First-principles data

NaRbH2I4 in I222, orthorhombic was studied in MACE-MPA-0 (machine-learned potential), where its volume equals 37 Å³ per atom. Within DFT-r2SCAN, Fe2Co4Ga2C in I4/mmm is found to have a volume of 11 Å³ per atom.